DFT results

SnSi₂C₃ in Cm, No. 8; PET-OMat-S (machine-learned potential); volume of the conventional unit cell (Z = 4) 296.7 Å³; volume per atom 12.36 Å³
germanium telluride (GeTe) in P-43m, No. 215; r2SCAN+D4; unit-cell volume (Z = 4) 209.8 Å³
AlMo in R-3m, No. 166; r2SCAN+SOC; unit-cell volume (hexagonal axes) 92.72 Å³; number of atoms in the cell 6; volume per atom 15.45 Å³
molybdenum trifluoride (MoF₃) in R-3c, No. 167; PBE; cell volume (hexagonal axes) 333.8 Å³; number of atoms in the cell 24
Zr₄PtCu in I422, No. 97; SevenNet-l3i5 (machine-learned potential); unit-cell volume 238.9 Å³; number of atoms in the cell 12; volume per atom 19.91 Å³
Ag₄Mg₂Ge₂Te₇S in P1, No. 1; PBEsol; conventional cell volume (16 atoms) 474.3 Å³; volume per atom 29.64 Å³
Yb₃H₈ in P-31m, No. 162; r2SCAN; unit-cell volume (Z = 3) 308.6 Å³
IrSn in P2₁/c, No. 14; r2SCAN; unit cell volume 142.2 Å³; number of formula units Z 4
CaBiTe2Br in C2/m; PBEsol; volume of the unit cell (Z = 4) 700.4 Å³
Pb3GeS3Se in R3m; optB88-vdW; unit-cell volume (hexagonal axes) 619.9 Å³; number of atoms in the cell 24
Hg₂SnSiP₄ in Ama2, No. 40; PBEsol; unit-cell volume 735.4 Å³; number of atoms in the cell 32
MnFeNi4 in Pmmm; MACE-MPA-0 (machine-learned potential); volume of the conventional unit cell 68.80 Å³; number of atoms in the cell 6
YScSi₃ in Cmcm, No. 63; r2SCAN; unit cell volume (Z = 4) 371.2 Å³
cupric oxide (CuO) in P4₂/mmc, No. 131; PBE; unit cell volume 45.32 Å³; number of atoms in the cell 4; volume per atom 11.33 Å³
IrPd2Zn3 in Cmmm; r2SCAN; conventional cell volume (Z = 2) 164.9 Å³
Sr₃B₂Se₆ in C2/c, No. 15; r2SCAN+rVV10; unit-cell volume 1147 Å³; number of atoms in the cell 44